Ag$_{3}$Al$_{4}$Zn$_{4}$ (No. 2) by r2SCAN → energy above the ground-state hull 59 meV per atom, energy of cohesion 2.60 eV atom⁻¹, total DOS at the Fermi energy 0.29 per eV per atom, bare linear specific-heat coefficient γ$_{b}$ 7.4 mJ/(mol K²), calculated density 6.64 g cm⁻³
NbCoB (P-62m) by r2SCAN → energy above the ground-state hull 9 meV per atom, energy of cohesion 6.34 eV atom⁻¹, total DOS at the Fermi energy 0.34 per eV per atom, bare linear specific-heat coefficient γ$_{b}$ 2.37 mJ/(mol K²), calculated density 8.19 g cm⁻³
CoLa$_{2}$P (No. 38) by r2SCAN → energy above the ground-state hull 154 meV per atom, energy of cohesion 4.79 eV atom⁻¹, total DOS at the Fermi energy 0.47 per eV per atom, bare linear specific-heat coefficient γ$_{b}$ 4.44 mJ/(mol K²), calculated density 6.31 g cm⁻³
CuYZr$_{2}$ (No. 71) by r2SCAN → energy above the ground-state hull 80 meV per atom, energy of cohesion 4.89 eV atom⁻¹, total DOS at the Fermi energy 0.88 per eV per atom, bare linear specific-heat coefficient γ$_{b}$ 8.24 mJ/(mol K²), calculated density 6.25 g cm⁻³
O$_{7}$Ti$_{6}$ (No. 2) by r2SCAN+U → energy above the ground-state hull 48 meV per atom, total DOS at the Fermi energy 0.21 per eV per atom, bare linear specific-heat coefficient γ$_{b}$ 6.4 mJ/(mol K²), calculated density 4.65 g cm⁻³
Cu$_{4}$Ge$_{6}$Zr$_{3}$ (No. 139) by r2SCAN → energy above the ground-state hull 17 meV per atom, energy of cohesion 4.75 eV atom⁻¹, total DOS at the Fermi energy 0.23 per eV per atom, bare linear specific-heat coefficient γ$_{b}$ 7.2 mJ/(mol K²), calculated density 7.67 g cm⁻³
LaMgPbPr (No. 216) by r2SCAN (remark: 4f levels left out) → energy above the ground-state hull 110 meV per atom, total DOS at the Fermi energy 0.63 per eV per atom, bare linear specific-heat coefficient γ$_{b}$ 5.96 mJ/(mol K²), calculated density 6.89 g cm⁻³, formation energy with SOC -0.439 eV atom⁻¹
CuP$_{2}$Sc$_{6}$ (No. 189) by r2SCAN → energy above the ground-state hull 59 meV per atom, energy of cohesion 4.67 eV atom⁻¹, total DOS at the Fermi energy 0.55 per eV per atom, bare linear specific-heat coefficient γ$_{b}$ 11.61 mJ/(mol K²), calculated density 3.80 g cm⁻³
Ce$_{2}$Ni$_{3}$Si$_{4}$Tc (No. 115) by r2SCAN → energy above the ground-state hull 0.0 meV per atom, energy of cohesion 5.48 eV atom⁻¹, total DOS at the Fermi energy 0.50 per eV per atom, bare linear specific-heat coefficient γ$_{b}$ 11.8 mJ/(mol K²), calculated density 7.02 g cm⁻³
AmO$_{2}$Rb (No. 194) by r2SCAN → energy above the ground-state hull 0.0 meV per atom, energy of cohesion 4.72 eV atom⁻¹, total DOS at the Fermi energy 0.14 per eV per atom, bare linear specific-heat coefficient γ$_{b}$ 1.32 mJ/(mol K²), calculated density 8.13 g cm⁻³, formation energy with SOC -2.590 eV atom⁻¹
Pd$_{2}$ScZn$_{2}$Zr (No. 164) by r2SCAN → energy above the ground-state hull 58 meV per atom, energy of cohesion 4.09 eV atom⁻¹, total DOS at the Fermi energy 0.61 per eV per atom, bare linear specific-heat coefficient γ$_{b}$ 8.64 mJ/(mol K²), calculated density 7.87 g cm⁻³
Mg2Co3Sn (P63/mmc) by r2SCAN → energy above the ground-state hull 118 meV per atom, energy of cohesion 3.49 eV atom⁻¹, total DOS at the Fermi energy 0.44 per eV per atom, bare linear specific-heat coefficient γ$_{b}$ 6.18 mJ/(mol K²), calculated density 6.22 g cm⁻³, formation energy with SOC -0.013 eV atom⁻¹
Au$_{3}$Mg$_{2}$Zn$_{5}$ (No. 36) by r2SCAN → energy above the ground-state hull 28 meV per atom, energy of cohesion 2.40 eV atom⁻¹, total DOS at the Fermi energy 0.23 per eV per atom, bare linear specific-heat coefficient γ$_{b}$ 5.5 mJ/(mol K²), calculated density 9.54 g cm⁻³, formation energy with SOC -0.312 eV atom⁻¹
Nb2Pd9Ga (P4/mmm) by r2SCAN → energy above the ground-state hull 44 meV per atom, energy of cohesion 4.81 eV atom⁻¹, total DOS at the Fermi energy 0.76 per eV per atom, bare linear specific-heat coefficient γ$_{b}$ 21.4 mJ/(mol K²), calculated density 11.12 g cm⁻³
MnNb$_{2}$Rh$_{5}$ (No. 55) by r2SCAN → energy above the ground-state hull 0.0 meV per atom, energy of cohesion 5.95 eV atom⁻¹, total DOS at the Fermi energy 0.46 per eV per atom, bare linear specific-heat coefficient γ$_{b}$ 8.72 mJ/(mol K²), calculated density 10.71 g cm⁻³
Dy2FeC4 (Ibam) by r2SCAN → energy above the ground-state hull 0.0 meV per atom, total DOS at the Fermi energy 0.03 per eV per atom, bare linear specific-heat coefficient γ$_{b}$ 0.56 mJ/(mol K²), calculated density 7.95 g cm⁻³, net non-4f magnetic moment 0.00 μB per formula unit